DFT results

Cu3Na2Ge4O12 (No. 2), at 600 K / r²SCAN / third- to second-order force ratio F_3/F_2 in percent at classical thermal displacements 23 / percentage contribution of four-phonon processes to the scattering of heat-carrying phonons 30 / percentage of lattice thermal conductivity from wave-like tunnelling 42
CuZnRhF6 (P42nm), at 300 K / r²SCAN / third- to second-order force ratio F_3/F_2 in percent at classical thermal displacements 22 / percentage contribution of four-phonon processes to the scattering of heat-carrying phonons 11 / percentage of lattice thermal conductivity from wave-like tunnelling 19
cubic Cr3B7O13Br boracite, at 300 K / r2SCAN+U / third- to second-order force ratio F_3/F_2 in percent at classical thermal displacements 10 / percentage contribution of four-phonon processes to the scattering of heat-carrying phonons 15 / percentage of lattice thermal conductivity from wave-like tunnelling 19
La2ScVS6 (P21/c), at 300 K / r²SCAN / third- to second-order force ratio F_3/F_2 in percent at classical thermal displacements 18 / percentage contribution of four-phonon processes to the scattering of heat-carrying phonons 4 / percentage of lattice thermal conductivity from wave-like tunnelling 12